Simulation summary

According to DFT-r2SCAN, ScAgLu₂₂Ba₁₂O₄₈ in P1 has a unit cell volume of 1252 Å³, a number of atoms in the cell of 84 and a volume per atom of 14.91 Å³.
According to DFT (LDA), ordered In₀.₂₅Ga₀.₇₅Se in P3m1 has a unit cell volume (8 atoms) of 196.0 Å³ and a volume per atom of 24.50 Å³.
At the DFT-PBEsol level, NbRhCo4 in F-43m shows a unit cell volume of 287.0 Å³ and a number of formula units Z of 4.
According to PET-MAD-S 1.6 (machine-learned potential), Nb₃Al in Fm3̄m has a unit cell volume of 279.4 Å³ and a number of atoms in the cell of 16.